Calculated properties

Q: What does DFT-r2SCAN give for Pb2RuF8 in C2/m, monoclinic?
A: The unit cell volume is 356.8 Å³ and the number of formula units Z is 2.

Task: estimate the DFT-r2SCAN result for SrCa5P3At3 in Cm.
Answer: conventional cell volume 763.0 Å³, number of formula units Z 2 and volume per atom 31.79 Å³